compound; symmetry; system; expt.; theory; remark; result
orthorhombic GaSr2SbSe5; Cmc2_1; -; -; r2SCAN+rVV10; -; "avg. on-site spring constant k of Sr 64 N/m; avg. on-site spring constant k of Ga 145 N/m; avg. on-site spring constant k of Sb 101 N/m; avg. on-site spring constant k of Se 89 N/m"
chalcopyrite silver aluminium sulfide; -; -1% [001] uniaxial strain; unstrained AgAlS2 (chalcopyrite, I-42d): a = 5.707, c = 10.28 Å (298 K), density 3.94 g/cm³; DFT-r2SCAN; -; "a-axis lattice constant 5.753 Å; lattice parameter c 10.24 Å; ρ_calc 3.899 g/cc; average nearest-neighbor distance ⟨dNN⟩ 2.335 Å; shortest S–neighbor distance in the first coordination shell 2.257 Å; d_max from S to its first coordination shell 2.567 Å"
amorphous zinc indium germanium silicon oxide (Zn0.65In0.14Ge0.13Si0.08O1.28); -; -; -; r2SCAN+rVV10; a learned potential made the glass; "specific heat capacity in the harmonic approximation at 100 K 0.223 J/(g K); specific heat capacity in the harmonic approximation at 150 K 0.317 J/(g K); specific heat capacity in the harmonic approximation at 200 K 0.388 J/(g K); specific heat capacity in the harmonic approximation at 250 K 0.441 J/(g K); specific heat capacity in the harmonic approximation at room temperature 0.480 J/(g K); specific heat capacity in the harmonic approximation at 400 K 0.531 J/(g K)"
orthorhombic ThNd2S5; Pnma; -; -; DFT-r2SCAN; -; "effective mass of electrons along the crystallographic b axis 0.56 m₀; electron effective mass along [100] 0.64 m₀; electron effective mass me* along the c direction 1.1 m₀"
monoclinic Al2InBiS6; C2/c; valence-band holes; -; r2SCAN + spin-orbit coupling; -; "maximum S²σ/τ at room temperature 4.5 ×10¹⁰ W/(m K² s); maximum S²σ/τ at 600 K 10 ×10¹⁰ W/(m K² s); maximum S²σ/τ at 900 K 14 ×10¹⁰ W/(m K² s)"
rhombohedral Sn2Mg; R32; in the MgIn2 lattice; -; DFT-HSE06; -; theoretical band gap 0.00 eV
tetragonal Sn4InPd3La2; P-4m2; -; -; DFT-r2SCAN; -; "Pd–Sn nearest-neighbor distance 2.60 Å; In–Sn nearest-neighbor distance 2.83 Å; La–Sn nearest-neighbor distance 3.46 Å"
Au8Zn; Immm; -; -; DFT-r2SCAN; -; "stiffness coefficient c11 161 GPa; stiffness coefficient c12 145 GPa; stiffness coefficient c13 147 GPa; stiffness coefficient c22 173 GPa; stiffness coefficient c23 135 GPa; stiffness coefficient c33 167 GPa"
GeTaS4; C2/m; -; -; r2SCAN+rVV10; -; formation energy per atom -0.72 eV per atom
Zn3Sn(CN2)4; C2; -; -; DFT-HSE06; -; theoretical minimum direct band gap 3.75 eV
monoclinic ordered Zr0.5Ti0.5Te2; P2/m; shear strain of +1.8% between the [010] and [100] directions; -; r2SCAN+D3(BJ); -; "strain energy per atom 0.451 meV/atom; shear stress 0.290 GPa"
Y3PtSn3; C2/m; -; -; DFT-r2SCAN; -; "per-atom electron population of the occupied Y(4d) states 2.1; EF-referenced center of mass of the occupied Y 4d partial DOS -2.05 eV; per-atom electron population of the occupied Pt(5d) states 9.0; EF-referenced center of mass of the occupied Pt 5d partial DOS -3.59 eV; per-atom electron population of the occupied Sn(5s) states 1.3; EF-referenced center of mass of the occupied Sn 5s partial DOS -7.79 eV"